Calculated properties

[r2SCAN] YNiAl6 [P4/mmm, no. 123]: imaginary part of the dielectric constant due to interband transitions at 0.5 eV = 39, imaginary part of the dielectric constant due to interband transitions at 0.75 eV = 43, imaginary part of the dielectric constant due to interband transitions at 1 eV = 39, imaginary part of the dielectric constant due to interband transitions at 1.25 eV = 30, imaginary part of the dielectric constant due to interband transitions at 1.5 eV = 29, imaginary part of the dielectric constant due to interband transitions at 2 eV = 26
[r2SCAN+U] RbV3F9 [P6/mmm, no. 191]: imaginary part of the dielectric constant due to interband transitions at 3 eV = 0.01, imaginary part of the dielectric constant due to interband transitions at 5 eV = 0.13